r²SCAN run on Cs4NiPtAs4 (Pnnm) finished: net magnetic moment = 0.00 μB per formula unit
PBE+U run on GdRe4Si6 (I-42m) finished: net magnetic moment = 0.00 μB per formula unit
r2SCAN-L run on TiVZn4 (F-43m) (remark: not the ground state) finished: net magnetic moment = 2.52 μB per formula unit
WC run on Co4Ga3Ge (R3) finished: net magnetic moment = 1.96 μB per formula unit
PBE run on Li9VAs4 (Cmm2) finished: net magnetic moment = 2.00 μB per formula unit
r2SCAN+SOC run on FeRhCu2 (P4/mmm) (remark: another spin order may be lower) finished: net magnetic moment = 4.17 μB per formula unit
r2SCAN+rVV10 run on MgCN2 (R-3m) finished: net magnetic moment = 0.00 μB per formula unit
LDA run on PtPdFe2 (P4mm) (remark: another spin order may be lower) finished: net magnetic moment = 6.10 μB per formula unit
rev-vdW-DF2 run on TiSnSe3 (Pnma) finished: net magnetic moment = 0.00 μB per formula unit
r2SCAN+rVV10 run on InGaSnTe (Cc) finished: net magnetic moment = 0.00 μB per formula unit
r2SCAN+D4 run on TaS2Cl2 (C2/m) finished: net magnetic moment = 0.00 μB per formula unit
r2SCAN+rVV10 run on GaCrMoTe4 (R3m) (remark: the magnetic order is undecided) finished: net magnetic moment = 3.18 μB per formula unit